First-principles data

Crystal  Symmetry  Theory  Energy above hull [meV/atom]  Cohesive energy [eV/atom]  States at Fermi level [per eV per atom]  Unenhanced Sommerfeld coefficient [mJ/(mol K²)]  Density [g/cm³]  Formation energy with spin-orbit coupling [eV/atom]
Ta₆V₇  R3̄m  r²SCAN  20  6.28  1.06  32.6  11.83  -0.098
CuTa2S4  P3m1  r2SCAN+rVV10  30  5.80  0.31  5.18  7.47  -1.063